DFT results

With r2SCAN+rVV10, we obtain for hexagonal BaBr2 (P-62m) a gap slope with pressure of -45.1 meV/GPa, a calculated gap slope with log volume of 1.50 eV, a calculated least direct gap slope with log volume of 1.50 eV and a hydrostatic bulk modulus of 33.2 GPa. When BaBr2 (Pnma) is measured, the bulk modulus is 38.6 GPa.
Calculations on Ba$_{2}$MgBi$_{2}$ (Ibam, #72) with HSE06 with spin–orbit coupling yield a undoped conductivity over relaxation time (a, 300 K) of 2.5e-05 ×10¹⁸ per Ω m s, a undoped conductivity over relaxation time (a, 600 K) of 0.015 ×10¹⁸ per Ω m s, a undoped conductivity over relaxation time (a, 900 K) of 0.20 ×10¹⁸ per Ω m s, a undoped conductivity over relaxation time (b, 300 K) of 0.00010 ×10¹⁸ per Ω m s, a undoped conductivity over relaxation time (b, 600 K) of 0.041 ×10¹⁸ per Ω m s and a undoped conductivity over relaxation time (b, 900 K) of 0.39 ×10¹⁸ per Ω m s.
With DFT-r2SCAN, we obtain for monoclinic strontium metaniobate (at 300 K) a lattice thermal conductivity of 4.1 W/(m K), an isotopically pure lattice thermal conductivity of 4.1 W/(m K), a lattice thermal conductivity in 100 nm grains of 3.2 W/(m K), a lattice thermal diffusivity of 1.7 mm²/s, an isochoric heat capacity of 2.40 MJ/(m³ K) and a heat capacity weighted anharmonic linewidth percent of frequency of 2.2.
With DFT-HSE06, we obtain for GdTeAt (Pmmn, #59) a calculated band gap of 2.0 eV.
With DFT-r2SCAN, we obtain for Li$_{2}$SnTeO$_{6}$ (Pnn2, #34) (at 300 K) a cubic forces at classical thermal displacements percent of harmonic of 15, a four phonon percent of heat carrying phonons scattering of 21 and a tunnelling percent of conductivity of 17.
Calculations on C on O's site in LiTaO3 (Pnma) (site 8d at 0.2 0.6 0.71, in the growth that favours it most) with r2SCAN with HSE06 band edges yield a formation energy with Fermi level at valence band top (charge +4) of -6.96 eV, a formation energy with Fermi level at valence band top (charge +2) of -1.13 eV, a formation energy with Fermi level at valence band top (charge +1) of 2.05 eV, a formation energy with Fermi level at valence band top (charge -1) of 7.31 eV and a formation energy with Fermi level at valence band top (charge -2) of 10.41 eV.
With r2SCAN+rVV10, we obtain for trigonal NaSrHoBr6 (P-31c, No. 163) (remark: 4f levels left out) an energy above hull of 23 meV/atom and a density of 4.20 g/cm³.
With PBEsol+DMFT, we obtain for a neutral missing Nb atom (VNb) in Nb$_{2}$CrPt$_{9}$ (P4/mmm, #123) (24-atom cell) a largest lasting moment of a d shell in the paramagnet of 4.090 μB and a largest instantaneous moment of a d shell of 4.217 μB.
With r2SCAN+rVV10, we obtain for CeTe$_{2}$Br$_{2}$ (C2/m, #12) an electron mass within layers of 3.7 m_e, an electron density of states mass of 5.1 m_e, an effective density of conduction states at 300 K of 2.9e+20 per cm³, a distance to the next conduction band of its spin of 0.27 eV, a hole mass of 4.5 m_e and a hole mass within layers of 6.1 m_e.
With r2SCAN+rVV10, we obtain for C6H10GdN3O11P2 (C2/c) a magnetisation of 0.24 T.
With r2SCAN with HSE06 band edges, we obtain for Nb2Se on InGaAs2(110) (remark: this method failed its lab check) an electron barrier of 0.02 eV and a hole barrier of 0.50 eV.
Calculations on Cs2SiSe3 (C2/m) with r2SCAN+rVV10 yield an elastic constant (C11) of 29.1 GPa, an elastic constant (C12) of 4.6 GPa, an elastic constant (C13) of 12.0 GPa, an elastic constant (C22) of 38.6 GPa, an elastic constant (C23) of 7.4 GPa and an elastic constant (C33) of 37.5 GPa.
Calculations on BaBiSe$_{2}$F (P4/nmm, #129) with GLLB-SC yield a hole mass (harmonic mean over directions) of 0.305 m_e.
Calculations on K$_{2}$PdO$_{2}$ (Immm, #71) with DFT-r2SCAN yield an energy of formation of -1.2 eV per atom.
With DFT-PBEsol, we obtain for RbKPdBr$_{4}$ (Pmmm, #47) (+1.12% shear strain between [001] and [100]) a calculated smallest direct gap of 1.255 eV.
With DFT-r2SCAN, we obtain for KNbOI$_{4}$ (C2, #5) a r2SCAN gap without the coupling of 0.92 eV.
Calculations on BaNa$_{2}$GeSSe$_{3}$ (Cm, #8) with DFT-r2SCAN yield a volume of 27 Å³ per atom.
With DFT-r2SCAN, we obtain for Na$_{5}$SnP$_{3}$ (P2$_{1}$/c, #14) a calculated least direct gap slope with log volume of -3.03 eV and a hydrostatic bulk modulus of 32.1 GPa.
Calculations on Ba$_{3}$Sc$_{2}$NpO$_{9}$ (P-3m1, #164) with DFT-HSE06 yield a calculated band gap of 3.6 eV.
Calculations on glassy As–Sb–Te (18 at.% As, 39 at.% Sb and 43 at.% Te) with r2SCAN with HSE06's shift (remark: a learned potential made the glass; this method failed a lab check: Tauc gap, between like materials) yield a calculated Tauc gap of 0.605 eV.
Calculations on BaPtGa$_{2}$ (Cmcm, #63) with DFT-r2SCAN yield a states at the Fermi level per eV per atom of its element (Ba 5d) of 0.53, a states at the Fermi level per eV per atom of its element (Pt 5d) of 0.26, a states at the Fermi level per eV per atom of its element (Ga 4s) of 0.044 and a states at the Fermi level per eV per atom of its element (Ga 4p) of 0.50.
With r2SCAN+rVV10, we obtain for BaAg$_{2}$BiS$_{4}$ (I-42m, #121) a field gradient Vzz (Bi) of -8.14 ×10²¹ V/m², a field gradient's asymmetry (Bi) of 0.00, a quadrupole coupling size (Bi) of 83.1 MHz, a highest NQR line (Bi) of 13.9 MHz, a field gradient Vzz (S) of -11.3 ×10²¹ V/m² and a field gradient's asymmetry (S) of 0.33.
With DFT-r2SCAN, we obtain for Y$_{3}$PdPt$_{2}$ (Cmmm, #65) a states at the Fermi level per eV per atom of its element (Y 4d) of 0.56, a states at the Fermi level per eV per atom of its element (Pd 4d) of 0.19 and a states at the Fermi level per eV per atom of its element (Pt 5d) of 0.20.
With DFT-r2SCAN, we obtain for Zr$_{2}$Ni$_{3}$ (Cmce, #64) a unscreened plasma energy of free electrons of 3.22 eV, a least unscreened plasma energy over polarisations of 2.72 eV, a lowest plasmon of 15.34 eV, a plasmonic quality −ε1/ε2 at 633 nm of 0.24, a sunlight absorbed by an opaque piece of 36 % and a daylight through a 10 nm film of 18 %.
With DFT-r2SCAN, we obtain for a (011)-oriented surface of Ho$_{2}$Cu(SO$_{4}$)$_{2}$(TeO$_{3}$)$_{2}$ (P-1, #2) (a half-occupied layer of O termination above a half-occupied layer of S$_{2}$O$_{2}$, O, a half-occupied layer of O and Ho, from the bulk band edges) (remark: 4f levels left out) a surface ionization energy of 8.7 eV.
Calculations on TlCoCl3 (Pbca) with r2SCAN+U yield a mean electron mass of 42.00 electron masses.
Calculations on Li$_{2}$ScGaCl$_{6}$ (R3, #146) with DFT-r2SCAN yield an energy above hull of 68 meV/atom, a cohesive energy of 3.71 eV/atom and a density of 2.47 g/cm³.
With Boltzmann equation in PET-MAD, on a structure that the potential relaxed and DFT didn't, we obtain for ScOH (F-43m, #216) (temperature: 300) a share of the lattice thermal conductivity that is tunnelling between modes at 300 K by the Boltzmann equation in a learned potential of 0.93 %, a share of the heat-carrying phonons' scattering that is by four-phonon collisions at 300 K by the Boltzmann equation in a learned potential of 7.3 %, a free path beyond which half of the heat is carried at 300 K by the Boltzmann equation in a learned potential of 22.0 nm, a lattice thermal conductivity along a at 300 K by the Boltzmann equation in a learned potential of 21.26 W/(m K), a lattice thermal conductivity along b at 300 K by the Boltzmann equation in a learned potential of 21.26 W/(m K) and a lattice thermal conductivity along c at 300 K by the Boltzmann equation in a learned potential of 21.26 W/(m K).
With r2SCAN+rVV10, we obtain for RbBiMnSe3 (P21/m) a mean electron mass of 0.57 electron masses.
Calculations on In$_{7}$SnPb (P312, #149) with DFT-r2SCAN yield a volume of 27 Å³ per atom.
Calculations on a (02-21)-oriented surface of FeGa (R-3m, #166) (Ga termination above 2 Ga) with DFT-r2SCAN yield a work function of 4.6 eV.
With DFT-PBEsol, we obtain for K$_{2}$ZnSnTe$_{4}$ (I-42m, #121) a mean electron mass of 0.26 electron masses.